Computed values

orthorhombic MgRhAl$_4$ [Pmma] by r²SCAN -> volume per atom 17.1 Å³ per atom